According to DFT-r2SCAN, PdUSi [Pnma] has an average QTAIM atomic volume of U of 20.8 Å^3, an average QTAIM atomic volume of Pd of 19.3 Å^3 and an average QTAIM atomic volume of Si of 17.4 Å^3.
According to DFT-r2SCAN, In4Ag3MgLa2 [P-4m2] has an average QTAIM atomic volume of La of 25.7 Å^3, an average QTAIM atomic volume of Mg of 8.0 Å^3, an average QTAIM atomic volume of Ag of 25.6 Å^3 and an average QTAIM atomic volume of In of 28.1 Å^3.
At the DFT-r2SCAN level, KNa3TcO5 [C2/m] shows an average QTAIM atomic volume of K of 18.9 Å^3, an average QTAIM atomic volume of Na of 8.6 Å^3, an average QTAIM atomic volume of Tc of 10.7 Å^3 and an average QTAIM atomic volume of O of 17.7 Å^3.
According to DFT-r2SCAN, Fe3Ir [Pmmn] has an average QTAIM atomic volume of Fe of 10.6 Å^3 and an average QTAIM atomic volume of Ir of 18.4 Å^3.
At the r²SCAN+rVV10 level, La6InSe5 [C2/m] shows an average QTAIM atomic volume of La of 24.0 Å^3, an average QTAIM atomic volume of In of 40.7 Å^3 and an average QTAIM atomic volume of Se of 33.5 Å^3.
At the r²SCAN+rVV10 level, AlPS4 (aluminum thiophosphate) [P-42c] shows an average QTAIM atomic volume of Al of 5.2 Å^3, an average QTAIM atomic volume of P of 10.6 Å^3 and an average QTAIM atomic volume of S of 32.2 Å^3.
At the DFT-r2SCAN level, LiIO2F2 [Cmcm] shows an average QTAIM atomic volume of Li of 3.4 Å^3, an average QTAIM atomic volume of I of 14.8 Å^3, an average QTAIM atomic volume of O of 15.7 Å^3 and an average QTAIM atomic volume of F of 15.0 Å^3.
According to r²SCAN+U+rVV10, Cu2K3Br7 [I4/mmm] has an average QTAIM atomic volume of K of 21.9 Å^3, an average QTAIM atomic volume of Cu of 11.4 Å^3 and an average QTAIM atomic volume of Br of 34.9 Å^3.
At the r²SCAN+rVV10 level, C4H6CdO6 [P-1] shows an average QTAIM atomic volume of Cd of 14.7 Å^3, an average QTAIM atomic volume of H of 3.1 Å^3, an average QTAIM atomic volume of C of 7.5 Å^3 and an average QTAIM atomic volume of O of 16.6 Å^3.
According to DFT-r2SCAN, InTh [Pbcm] has an average QTAIM atomic volume of Th of 28.5 Å^3 and an average QTAIM atomic volume of In of 30.5 Å^3.
At the DFT-r2SCAN level, Sc2Y2O [P4/mmm] shows an average QTAIM atomic volume of Y of 22.3 Å^3, an average QTAIM atomic volume of Sc of 25.7 Å^3 and an average QTAIM atomic volume of O of 13.4 Å^3.
At the r²SCAN+rVV10 level, YSb3 [Pmm2] shows an average QTAIM atomic volume of Y of 17.2 Å^3 and an average QTAIM atomic volume of Sb of 34.4 Å^3.
At the r²SCAN+rVV10 level, CaTe [Pm-3m] shows an average QTAIM atomic volume of Ca of 15.3 Å^3 and an average QTAIM atomic volume of Te of 43.9 Å^3.
According to DFT-r2SCAN, Mg5In2Sn [I4/mmm] has an average QTAIM atomic volume of Mg of 9.6 Å^3, an average QTAIM atomic volume of In of 37.1 Å^3 and an average QTAIM atomic volume of Sn of 57.8 Å^3.
According to DFT-r2SCAN, AlFe5 [C2/m] has an average QTAIM atomic volume of Fe of 12.8 Å^3 and an average QTAIM atomic volume of Al of 7.7 Å^3.
At the DFT-r2SCAN level, Zr3ScN [P2_1/c] shows an average QTAIM atomic volume of Sc of 15.3 Å^3, an average QTAIM atomic volume of Zr of 23.4 Å^3 and an average QTAIM atomic volume of N of 12.2 Å^3.
According to DFT-r2SCAN, AgHfSc [Cmcm] has an average QTAIM atomic volume of Sc of 12.6 Å^3, an average QTAIM atomic volume of Hf of 23.9 Å^3 and an average QTAIM atomic volume of Ag of 25.6 Å^3.
According to DFT-r2SCAN, NaCuUSe4 [P21/m] has an average QTAIM atomic volume of Na of 10.6 Å^3, an average QTAIM atomic volume of Cu of 13.9 Å^3, an average QTAIM atomic volume of U of 19.8 Å^3 and an average QTAIM atomic volume of Se of 30.9 Å^3.
At the r²SCAN+U level, SnNi2Na3O6 [P-1] shows an average QTAIM atomic volume of Na of 7.6 Å^3, an average QTAIM atomic volume of Ni of 8.6 Å^3, an average QTAIM atomic volume of Sn of 10.0 Å^3 and an average QTAIM atomic volume of O of 13.2 Å^3.
According to DFT-r2SCAN, AlV4Ti [Cmmm] has an average QTAIM atomic volume of Ti of 11.9 Å^3, an average QTAIM atomic volume of V of 14.9 Å^3 and an average QTAIM atomic volume of Al of 17.3 Å^3.
At the DFT-r2SCAN level, Zn3Pd4Zr [R-3m] shows an average QTAIM atomic volume of Zr of 12.6 Å^3, an average QTAIM atomic volume of Pd of 18.0 Å^3 and an average QTAIM atomic volume of Zn of 12.1 Å^3.
At the DFT-r2SCAN level, LiSi2N3 [Cmc21] shows an average QTAIM atomic volume of Li of 3.1 Å^3, an average QTAIM atomic volume of Si of 3.1 Å^3 and an average QTAIM atomic volume of N of 16.2 Å^3.
At the DFT-r2SCAN level, Y2ZrIr3 [P63/mmc] shows an average QTAIM atomic volume of Y of 14.9 Å^3, an average QTAIM atomic volume of Zr of 13.8 Å^3 and an average QTAIM atomic volume of Ir of 24.3 Å^3.
According to DFT-r2SCAN, Ga5NiCo4 [P4/mmm] has an average QTAIM atomic volume of Co of 11.9 Å^3, an average QTAIM atomic volume of Ni of 12.0 Å^3 and an average QTAIM atomic volume of Ga of 11.5 Å^3.